DFT results

Within r2SCAN meta-GGA, IrCoCu2Al6 (P-3m1) (P-3m1 order with 33% unlike pairs) is found to have an E_f of -0.52 eV per atom.
C2H9Cl2N5 (P2_1/c) was studied in r²SCAN+rVV10, where its E_f equals -0.46 eV per atom.
Within LAK, BaScAu2 (P4/mmm) is found to have an E_f of -0.70 eV per atom.
Within optB88-vdW, In2SeS (P2/m) (remark: doubtful: it includes the strain energy of another functional's geometry) is found to have an E_f of -0.56 eV per atom.
ZrNb4N5 (C2/m) was studied in r2SCAN meta-GGA, where its E_f equals -1.34 eV per atom.
Within r2SCAN meta-GGA, K2NaPuO5 (Immm) is found to have an E_f of -2.19 eV per atom.
Within SOGGA, Mg5ScPd3Zn3 (Imm2) is found to have an E_f of -0.41 eV per atom.
chalcocyanite (cupric sulfate) was studied in vdW-DF-cx, where its E_f equals -1.09 eV per atom. When it is measured, the formation enthalpy is -769.86 kJ/mol, or -1.3298 eV/atom (298 K).
CaSrGe (F-43m) was studied in GGA-PBEsol, where its E_f equals -0.56 eV per atom.
Within revTPSS, Ba2In2Se5 (Pbca) is found to have an E_f of -1.34 eV per atom.
C6H8O6 (P2_1) was studied in r²SCAN+rVV10, where its E_f equals -0.63 eV per atom.
Within MACE-MPA-0 (machine-learned potential), Ca9Te2SeC9 (P-62m) is found to have an E_f of -0.60 eV per atom.
Within r²SCAN+rVV10, AuSnO(BO3) (P-1) is found to have an E_f of -1.60 eV per atom.
Within BEEF-vdW, FeMn4Ni4 (I4/mmm) (remark: not the ground state; doubtful: it includes the strain energy of another functional's geometry) is found to have an E_f of 0.08 eV per atom.
LiMnB2O5 (P2_1/c) was studied in r²SCAN+U, where its E_f equals -2.45 eV per atom.
InNbO4 (P2/c) was studied in r2SCAN meta-GGA, where its E_f equals -2.52 eV per atom.
Within r²SCAN+rVV10, C10H22Br2N2 (C2/c) is found to have an E_f of -0.24 eV per atom.
SmCoGe (P4/nmm) was studied in GGA-PBEsol, where its E_f equals -0.59 eV per atom.
Na2ZnSiTe4 (I-4) was studied in HSE06 hybrid DFT, where its E_f equals -0.61 eV per atom.
Ca3HgZn2Te6 (P3m1) was studied in rSCAN (remark: doubtful: it includes the strain energy of another functional's geometry), where its E_f equals -0.95 eV per atom.
BaBiO2I (Cmcm) was studied in MS1 (remark: doubtful: it includes the strain energy of another functional's geometry), where its E_f equals -1.92 eV per atom.
Hf4NiSi (P4/mcc) was studied in r2SCAN meta-GGA, where its E_f equals -0.52 eV per atom.
ZnGa2S2Te2 (P1) was studied in GGA-PBEsol, where its E_f equals -0.52 eV per atom.
praseodymium scandium oxide (Pnma) was studied in r2SCAN meta-GGA, where its E_f equals -3.79 eV per atom.
Within r2SCAN meta-GGA, Sr3Ir3Ga8 (Immm) is found to have an E_f of -0.50 eV per atom.
FeSi3 (P2_1/m) was studied in r2SCAN meta-GGA, where its E_f equals -0.09 eV per atom.
Within r²SCAN+SOC, L10 VPt is found to have an E_f of -0.61 eV per atom.
LiCu7Sb8F48 (Fm-3m) was studied in r2SCAN meta-GGA, where its E_f equals -2.24 eV per atom.
Y3Cu2PdIn3 (P-62m) was studied in r2SCAN meta-GGA, where its E_f equals -0.63 eV per atom.
Within r2SCAN meta-GGA, LaYMgTeSe3 (Pnma) is found to have an E_f of -1.88 eV per atom.
Within r²SCAN+rVV10, Mg5Te4S (I-4m2) is found to have an E_f of -1.12 eV per atom.
Within r2SCAN meta-GGA, CaRu2B2 (I4/mmm) is found to have an E_f of -0.42 eV per atom.